Simulation summary

Compound & Symmetry & System & Theory & Remark & Result \\
\hline
BaPdGaSn & R3m & - & DFT-r2SCAN & - & E$_f$ -0.7 eV per atom \\
Zr$_5$Ge$_3$N & No. 193 & - & DFT-r2SCAN & - & Zr 4d orbital occupancy per atom 3.0; mean energy of the filled zirconium 4d states measured from the Fermi level -2.30 eV; Ge 4s orbital occupancy per atom 1.3; mean energy of the filled germanium 4s states measured from the Fermi level -8.95 eV; Ge 4p orbital occupancy per atom 3.0; mean energy of the filled germanium 4p states measured from the Fermi level -2.80 eV \\
C$_9$H$_7$BrCl$_3$N$_3$ & No. 4 & - & r2SCAN+rVV10 & - & Br 4p orbital occupancy per atom 5.0; DOS-weighted average of E − E$_{VBM}$ over occupied Br 4p states -2.91 eV; Cl 3p orbital occupancy per atom 5.0; DOS-weighted average of E − E$_{VBM}$ over occupied Cl 3p states -3.49 eV \\
Cs$_2$CaMnI$_6$ & No. 164 & - & r2SCAN+U+rVV10 & - & V$_{zz}$(Cs) 2.23 ×10²¹ V/m²; asymmetry parameter of the electric field gradient at Cs 0.00; magnitude of C$_Q$(Cs) 0.185 MHz; highest NQR transition frequency for Cs 0.040 MHz; V$_{zz}$(Ca) -0.53 ×10²¹ V/m²; asymmetry parameter of the electric field gradient at Ca 0.00 \\
AgAlGe$_2$O$_6$ & No. 15 & Al-site Mg, Δμ from equilibrium with the host's decomposition products & r2SCAN with HSE06 band edges & further charges may be stable & midgap formation energy 0.71 eV \\
TaMoC & No. 156 & - & DFT-r2SCAN & - & mean Bader effective charge Q$_B$ of Ta 1.22 e; mean Bader effective charge Q$_B$ of Mo 0.53 e; mean Bader effective charge Q$_B$ of C -1.75 e \\
Cu2Au7Al2 & Immm & - & DFT-r2SCAN & - & L* (CIELAB colour) 85; a* 1; CIELAB yellow-blue coordinate b* 15; C* (CIELAB color) 15 \\
ScGe & No. 63 & - & DFT-r2SCAN & - & λ$_{dip}$ (reflectance) 610 nm; reflectivity at the dip wavelength 40 % \\